r2SCAN+U gives β-manganese tetraborate a log-log slope of magnetic moment versus volume of 0.03 and a bulk modulus −V(∂P/∂V) of 221 GPa.

DFT-r2SCAN gives Heusler Co$_2$HfAl a log-log slope of magnetic moment versus volume of 1.83 and a bulk modulus −V(∂P/∂V) of 162 GPa.

DFT-r2SCAN gives TaCrRh6 (P4/mmm) a log-log slope of magnetic moment versus volume of 1.36 and a bulk modulus −V(∂P/∂V) of 257 GPa.

DFT-r2SCAN predicts that La$_2$AgMnSe$_5$ (Cmcm, #63) has a log-log slope of magnetic moment versus volume of 0.34 and a bulk modulus −V(∂P/∂V) of 65.9 GPa.

DFT-r2SCAN predicts that Zr$_2$VAuN (P4/mmm, #123) has a log-log slope of magnetic moment versus volume of 1.06 and a bulk modulus −V(∂P/∂V) of 174 GPa.

DFT-r2SCAN gives Mg$_2$CrIr$_5$B$_2$ (P4/mbm, #127) a log-log slope of magnetic moment versus volume of 1.49 and a bulk modulus −V(∂P/∂V) of 232 GPa.

Experimentally, Mn (α, I-43m) has a bulk modulus of 120 GPa. DFT-r2SCAN gives manganese (Mn) (R3c, #161) a log-log slope of magnetic moment versus volume of 0.79 and a bulk modulus −V(∂P/∂V) of 65.9 GPa.

DFT-r2SCAN gives La$_6$MgGa (I4/mmm, #139) a log-log slope of magnetic moment versus volume of 1.65 and a bulk modulus −V(∂P/∂V) of 30.8 GPa.

r2SCAN+U gives InGaVF$_6$ (P312, #149) a log-log slope of magnetic moment versus volume of 0.00 and a bulk modulus −V(∂P/∂V) of 36.7 GPa.

DFT-r2SCAN gives CaCoZn (Cm) a log-log slope of magnetic moment versus volume of 0.59 and a bulk modulus −V(∂P/∂V) of 59.1 GPa.

DFT-r2SCAN predicts that Sc$_2$MgTiO (P4/mmm, #123) has a log-log slope of magnetic moment versus volume of 2.04 and a bulk modulus −V(∂P/∂V) of 94.7 GPa.

DFT-r2SCAN predicts that FePd$_6$Bi (P4/mmm, #123) has a log-log slope of magnetic moment versus volume of 0.18 and a bulk modulus −V(∂P/∂V) of 159 GPa.

DFT-r2SCAN gives Cr$_2$NiPd$_9$ (P4/mmm, #123) a log-log slope of magnetic moment versus volume of 0.64 and a bulk modulus −V(∂P/∂V) of 173 GPa.

DFT-r2SCAN gives CaYIrO6 (P-31c) a log-log slope of magnetic moment versus volume of 0.02 and a bulk modulus −V(∂P/∂V) of 79.9 GPa.

DFT-r2SCAN gives Fe$_2$Ni$_3$Rh$_3$ (Pmmm, #47) a log-log slope of magnetic moment versus volume of 0.66 and a bulk modulus −V(∂P/∂V) of 218 GPa.

DFT-r2SCAN predicts that MoCrRhIr (Pmmm, #47) has a log-log slope of magnetic moment versus volume of 2.61 and a bulk modulus −V(∂P/∂V) of 246 GPa.